Computed values

When Al2NNiTi3 (Fd-3m) is calculated with r²SCAN, the DOS(E_F) is 0.30 per eV per atom. We ran r2SCAN+rVV10 on InSe(0001) [P-6m2] on cubic ZrO2(111) and found that its work of separation (WoS) is 0.270 J m⁻², its minimum interfacial distance is 3.20 angstrom and its interfacial dipole is -0.0499 eV. We ran GGA-PBEsol on Al2AsIn2P3 (R3m) (+2% uniaxial strain along [0001]) and found that its wavenumber of the lowest-lying optical phonon at the Brillouin zone centre (negative if imaginary) is 41.78 cm⁻¹. We ran HSE06 with spin–orbit coupling on n-type conduction in O2ScTeY (P21/m) and found that its 300 K Seebeck coefficient when doped to 1e+18 carriers per cubic centimeter is -501 μV/K, its 300 K Seebeck coefficient when doped to 1e+19 carriers per cubic centimeter is -305 μV/K, its 300 K Seebeck coefficient when doped to 1e+20 carriers per cubic centimeter is -130 μV/K and its 300 K Seebeck coefficient when doped to 1e+21 carriers per cubic centimeter is -39 μV/K. We ran r²SCAN on Ge2Ni9W (P4/mmm) and found that its computed energy gap including spin-orbit interaction is 0.00 eV. When Ba2GaIn3 (Cm) is calculated with r²SCAN, the imaginary part of the interband dielectric function at 3 eV is 15 and the imaginary part of the interband dielectric function at 5 eV is 3.9. We ran GGA-PBEsol on BaBi2Rh (Cmcm) and found that its D_calc is 9.40 g/cm^3, its formation energy with respect to competing phases is -30 meV atom⁻¹ and its Fermi-level density of states is 0.49 per eV per atom. We ran r²SCAN on AgF5Zn2 (Cmcm) and found that its Fröhlich coupling constant α for electrons is 3.29, its stabilisation energy of the electron polaron is 145 meV, its electron effective mass including polaronic renormalisation is 0.95 m_0 and its mean energy of the longitudinal polar phonons is 42 meV. We ran r2SCAN+rVV10 with HSE06 band edges on the SiO2(101) [P41212]/Mg2Sn(111) interface and found that its hole barrier from SiO2 into Mg2Sn is -6.03 eV and its electron barrier from Mg2Sn into SiO2 is 1.49 eV. We ran PET-OMat-S (machine-learned potential) on Ni2W (Immm) and found that its volume per atom is 12.4 Å^3/atom. We ran HSE06 on GeLaO5Sc (C2/c) and found that its computed lowest direct bandgap is 5.68 eV and its computed energy gap including spin-orbit interaction is 5.68 eV. When As2Co2Sr (I4/mmm) is calculated with r²SCAN, the maximum magnetic moment on an individual atom is 1.07 Bohr magnetons, the volume magnetization μ_0M is 0.00 T, the abs((N_↑ − N_↓)/(N_↑ + N_↓)) at E_F is 0.00 % and the energy of the lowest non-ferromagnetic order relative to the ferromagnetic state is -5 meV per magnetic atom.